Computed values

C₇H₁₀OS₄Si (space group P1̄) was studied in r2SCAN+rVV10, where its electron effective mass at 13° from the normal to the ab plane equals 1.8 m_0, its effective mass of electrons at an angle of 9° to [11̄0] equals 3.4 m_0 and its effective mass of electrons at an angle of 18° to [110] equals 6.8 m_0.
Ba₂B₂O₅ (space group Immm) was studied in r2SCAN, where its electron effective mass along c equals 0.45 m_0, its me* along a equals 0.64 m_0 and its electron mass parallel to the b-axis equals 0.70 m_0.
MnV2O4 (space group P21/c) was studied in r2SCAN+U, where its electron effective mass in a direction tilted 15 degrees from the a axis equals 9.0 m_0, its electron mass parallel to the b-axis equals 17 m_0 and its electron effective mass at 15° from the normal to the ab plane equals 24 m_0.
Within r2SCAN+rVV10, C₁₂H₉Cl₂N₃O₄ (space group P1̄) is found to have an effective mass of electrons at an angle of 20° to [11̄0] of 4.2 m_0, an electron effective mass at 18° from the normal to the ab plane of 12 m_0 and a conduction-band effective mass 22° off the bc-plane normal of 21 m_0.
Mn2SnSe4 (space group Pnma) was studied in r2SCAN+rVV10, where its electron mass parallel to the b-axis equals 0.64 m_0, its electron effective mass along c equals 1.1 m_0 and its me* along a equals 2.9 m_0.
ErYCu₂O₂S₂ (space group P4mm) was studied in r2SCAN, where its electron effective mass in the ab plane equals 0.31 m_0 and its electron effective mass along c equals 0.59 m_0.
the calcium scandium telluride CaSc₂Te₄ (space group Cmcm) was studied in r2SCAN+rVV10, where its me* along a equals 0.28 m_0, its electron mass parallel to the b-axis equals 1.0 m_0 and its electron effective mass along c equals 1.2 m_0.
Within r2SCAN, La2SnF8 (space group C2/m) is found to have an electron mass parallel to the b-axis of 2.8 m_0, an effective mass of electrons at an angle of 4° to [101̄] of 3.5 m_0 and an electron effective mass at 22° from the normal to the ab plane of 8.8 m_0.
K2Na3TlBr6 (space group C2/m) was studied in r2SCAN+rVV10, where its electron effective mass along c equals 0.48 m_0 and its electron mass parallel to the b-axis equals 0.87 m_0.
Within r2SCAN, the sodium manganese vanadium sulfide Na₃MnV₃S₈ (space group R3̄m) is found to have an electron effective mass in the ab plane of 1.8 m_0 and an electron effective mass along c of 8.6 m_0.
Within r2SCAN+rVV10, C₁₄H₂₈MnN₂O₁₂S₂ (space group P1̄) is found to have an effective mass of electrons at an angle of 3° to [11̄0] of 1.0 m_0, an effective mass of electrons at an angle of 16° to [110] of 7.0 m_0 and an electron effective mass in a direction tilted 6 degrees from the c axis of 22 m_0.
Within r2SCAN+rVV10, Sr3Bi2Te2S4 (space group R-3m) is found to have an electron effective mass in the ab plane of 0.18 m_0 and an electron effective mass along c of 3.1 m_0.
Within r2SCAN+rVV10, the barium thorium antimonide BaThSb₂ (space group R3̄m) is found to have an electron effective mass in the ab plane of 0.24 m_0 and an electron effective mass along c of 0.25 m_0.
Within r2SCAN, the cesium neptunium vanadium oxide CsNpV₂O₈ (space group C2/m) is found to have an electron mass parallel to the b-axis of 1.6 m_0 and a me* along a of 2.6 m_0.
C₉H₇FN₂O (space group P2₁2₁2₁) was studied in r2SCAN+rVV10, where its me* along a equals 4.5 m_0 and its electron mass parallel to the b-axis equals 21 m_0.
Within r2SCAN, the lanthanum gadolinium vanadium oxide LaGdV₂O₈ (space group I4̄m2) is found to have an electron effective mass in the ab plane of 1.4 m_0 and an electron effective mass along c of 1.0 m_0.